Task: estimate the DFT (r2SCAN) result for CeRhSe3 in No. 62.
Answer: energy offset ΔE to the next same-spin valence band 0.09 eV

Task: estimate the DFT (r2SCAN) result for TmNiSb in No. 216 (at 600 K).
Answer: lattice contribution to the thermal conductivity 5.1 W/m·K, lattice thermal conductivity κ_l in the absence of isotopic disorder 5.2 W/m·K, lattice thermal conductivity κ_L for 100 nm grains 3.9 W/m·K, phonon thermal diffusivity 2.5 mm²/s, C_V/V 2.02 MJ/(m³ K) and heat-capacity-weighted phonon–phonon linewidth in per cent of frequency 2.1

Q: What does hybrid DFT (HSE06) give for MgSbTe2Br in C2/m?
A: The theoretical minimum direct band gap is 1.949 eV.

Task: estimate the r²SCAN with HSE06 band edges result for an interstitial hydrogen atom in Li3BO3 (trilithium borate) in No. 14 (in the growth that favours it most).
Answer: formation energy with the Fermi level at midgap 2.29 eV

Q: What does DFT (r2SCAN) give for MgGeN2 (magnesium germanium nitride) in No. 92?
A: The bulk modulus B_0 is 155 GPa.

Q: What does DFT (r2SCAN) give for LaZrCo in No. 129?
A: The wavelength of the reflectance dip is 530 nm and the R_min at the reflectivity dip is 51 %.

Q: What does r²SCAN+rVV10 give for YSc(BO3)2 in R-3?
A: The rigidity modulus is 71 GPa and the Young's modulus is 185 GPa.

Q: What does HSE06 + SOC give for the junction between Si1−xGex (x = 0.375) and Si (substrate: Si(110))?
A: The barrier height for electrons going from Si0.625Ge0.375 to Si is -0.081 eV, the barrier height for holes going from Si0.625Ge0.375 to Si is 0.408 eV, the theoretical band gap of Si0.625Ge0.375 is 0.795 eV and the theoretical band gap of Si is 1.123 eV.

Q: What does r²SCAN with HSE06 band edges give for interstitial Ru in WO3 in P21/c (in the growth that favours it most) (remark: further charges may be stable)?
A: The E_f(q = +4, E_F = E_VBM) is -7.78 eV, the E_f(q = +3, E_F = E_VBM) is -5.79 eV, the E_f(q = +2, E_F = E_VBM) is -3.36 eV, the E_f(q = +1, E_F = E_VBM) is -0.34 eV and the E_f(q = 0, E_F = E_VBM) is 2.73 eV.

Q: What does DFT (r2SCAN) give for the (101) face of HoFe2Ge2 in No. 139 (top layer Fe, then Ge)?
A: The E_vac − E_F is 4.46 eV.

Task: estimate the r²SCAN+U result for CaMg14CoO16 in No. 123.
Answer: centroid of the Ca-projected phonon DOS 327 1/cm, centroid of the Mg-projected phonon DOS 336 1/cm, centroid of the Co-projected phonon DOS 221 1/cm and centroid of the O-projected phonon DOS 433 1/cm

Q: What does DFT (LDA) give for KTlBr2 in No. 166?
A: The bulk modulus B_0 is 24 GPa.